At the SevenNet-l3i5 (machine-learned potential) level, IrCoSi (No. 194) shows a conventional cell volume (Z = 2) of 74.25 Å³ and a volume per atom of 12.37 Å³.

According to r²SCAN, Pt<sub>6</sub>VTi (No. 123) has a cell volume (8 atoms) of 120.1 Å³.

According to r²SCAN, Pd<sub>3</sub>Mn<sub>2</sub>As (No. 164) has a conventional cell volume (Z = 1) of 91.02 Å³.

According to r²SCAN, AlPtNb<sub>6</sub> (No. 200) has a unit cell volume of 138.6 Å³ and a number of atoms in the cell of 8.

According to LDA, NbTiY<sub>2</sub>Ge<sub>2</sub> (No. 115) has a volume of the unit cell (6 atoms) of 119.0 Å³.

According to r2SCAN+rVV10, YbICl<sub>2</sub> (No. 12) has a unit cell volume of 527.7 Å³ and a number of formula units Z of 4.

At the PET-OMAD-S (machine-learned potential) level, Mg3Zn3S5Se (P3m1) shows a unit cell volume (12 atoms) of 256.6 Å³.

According to SOGGA, SnInCuMg (No. 156) has a volume of the conventional unit cell (4 atoms) of 85.51 Å³ and a volume per atom of 21.38 Å³.

According to r²SCAN, Cu<sub>5</sub>NiGe<sub>2</sub> (No. 123) has a volume of the unit cell (8 atoms) of 96.80 Å³ and a volume per atom of 12.10 Å³.

At the HISS+SOC level, Pt<sub>4</sub>ScHfMg<sub>2</sub>Sr<sub>2</sub> (No. 21) shows a volume of the unit cell of 448.3 Å³, a number of atoms in the cell of 20 and a volume per atom of 22.42 Å³.

At the PBEsol level, Cs5CoSeO2 (P4/mmm) shows a conventional cell volume of 312.5 Å³ and a number of formula units Z of 1.

According to PBEsol, AgCuRu (No. 107) has a cell volume V of 82.82 Å³ and a number of formula units Z of 2.

According to PBEsol, IrLiTe<sub>2</sub> (No. 164) has a volume of the conventional unit cell of 84.21 Å³ and a number of formula units Z of 1.

At the r²SCAN level, CaNaCs<sub>2</sub>F<sub>6</sub> (No. 225) shows a unit-cell volume (40 atoms) of 736.4 Å³.

According to r²SCAN, ZnPt<sub>2</sub>Ti (No. 225) has a unit-cell volume of 239.2 Å³ and a number of formula units Z of 4.

At the HSE06 level, AlRu<sub>2</sub>Si<sub>2</sub> (No. 164) shows a volume of the conventional unit cell (Z = 1) of 70.60 Å³.